triclinic PuFeF6 (P-1, #2)
functional: r2SCAN+U
unit cell volume: 111.1 Å³
number of atoms in the cell: 8
volume per atom: 13.89 Å³

LaPdGe2Si (I4mm)
functional: DFT (LDA)
unit cell volume (Z = 2): 188.1 Å³

CsNdO2 (P63/mmc)
functional: DFT-r2SCAN
unit cell volume (8 atoms): 161.9 Å³
volume per atom: 20.24 Å³

Be2PN3 (Cmc21)
functional: DFT-r2SCAN
volume of the unit cell (24 atoms): 187.4 Å³

tetragonal Ni2HfAs2 (I4/mmm, #139)
functional: DFT-PBEsol
conventional cell volume: 146.1 Å³
number of atoms in the cell: 10
volume per atom: 14.61 Å³

monoclinic Cu4Al3SbS8O32 (C2/m, #12)
functional: r2SCANh
cell volume (96 atoms): 1258 Å³

NdMnIr3B (P6/mmm)
functional: DFT-r2SCAN
unit-cell volume: 187.4 Å³
number of atoms in the cell: 12

bcc molybdenum
functional: DFT-PBEsol
volume of the conventional unit cell: 30.75 Å³
number of atoms in the cell: 2

hexagonal RhRu3 (P63/mmc, #194)
functional: r2SCAN+SOC
unit cell volume: 108.3 Å³
number of formula units Z: 2

MgNa2SnSe4 (I-4)
functional: PBEsol+SOC
conventional cell volume: 458.6 Å³
number of formula units Z: 2
volume per atom: 28.66 Å³

trigonal In2B4As3Sb3 (P3m1, #156)
functional: mBEEF
volume of the unit cell (12 atoms): 245.0 Å³
volume per atom: 20.42 Å³

tetragonal NbSiC (P4/nmm, #129)
functional: revPBE
volume of the conventional unit cell (Z = 2): 72.71 Å³

cubic Cr22MoC6 (Fm-3m, #225)
functional: DFT-r2SCAN
cell volume V (116 atoms): 1231 Å³

Sr2AgZn (P21/m)
functional: DFT-r2SCAN
unit cell volume (8 atoms): 253.1 Å³

rhombohedral ordered Cd0.5Zn0.5Te (R3m, #160)
functional: DFT-PBE
conventional cell volume (hexagonal axes): 393.6 Å³
number of atoms in the cell: 12

Ti3Cu4 (I4/mmm)
functional: DFT-r2SCAN
volume of the unit cell (Z = 2): 192.5 Å³